* Sr2SnO4 (No. 64), Sb atom occupying a Sn lattice site, at the defect's most favorable μ limit: r2SCAN with HSE06 band edges (remark: further charges may be stable) E_form at the VBM (q = +1) -3.13 eV, E_form at the VBM (q = -1) 5.61 eV
* Bi3B5O12 (No. 62), Ce atom occupying a Bi lattice site, 8d site (0.01, 0.51, 0.6), growth conditions most favorable to the defect: r2SCAN+rVV10 with HSE06 band edges E_form at the VBM (q = +1) -1.33 eV, E_form at the VBM (q = 0) 0.75 eV, E_form at the VBM (q = -1) 4.95 eV
* Cu3NbSe2S2 (No. 35), vacant Se site, at the defect's most favorable μ limit: r2SCAN with HSE06 band edges E_form at the VBM (q = +2) 2.48 eV, E_form at the VBM (q = +1) 2.18 eV, E_form at the VBM (q = 0) 3.24 eV, E_form at the VBM (q = -1) 5.29 eV, E_form at the VBM (q = -2) 8.04 eV
* In3AlO6 (R-3), Mg on Al's site, site 3b at 0 0 0.5, in the growth that favours it most: r2SCAN with HSE06 band edges (remark: further charges may be stable) E_form at the VBM (q = +1) 2.50 eV, E_form at the VBM (q = 0) 2.21 eV, E_form at the VBM (q = -1) 3.07 eV
* ZnRh2Se4 (No. 227), antisite Zn on the Rh sublattice, at the defect's most favorable μ limit: r2SCAN with HSE06 band edges (remark: further charges may be stable) E_form at the VBM (q = 0) 1.09 eV, E_form at the VBM (q = -1) 1.61 eV
* CuAlTeS (No. 9), Si atom occupying an Al lattice site, at the defect's most favorable μ limit: r2SCAN with HSE06 band edges E_form at the VBM (q = +1) 0.00 eV, E_form at the VBM (q = 0) 1.57 eV, E_form at the VBM (q = -1) 3.14 eV, E_form at the VBM (q = -2) 5.73 eV, E_form at the VBM (q = -3) 8.35 eV
* La2Si2O7 (No. 12), F atom occupying an O lattice site, 4i site at (0.36, 0, 0.71), under the growth conditions most favorable for the defect: r2SCAN with HSE06 band edges (remark: further charges may be stable) E_form at the VBM (q = +1) -2.69 eV
* Zn3GaAlSe6 (No. 146), N atom occupying a Se lattice site, Wyckoff site 9b, x = 0.0, y = 0.34, z = 0.13, growth conditions minimizing the defect formation energy: r2SCAN with HSE06 band edges (remark: further charges may be stable) E_form at the VBM (q = 0) 3.05 eV, E_form at the VBM (q = -1) 3.56 eV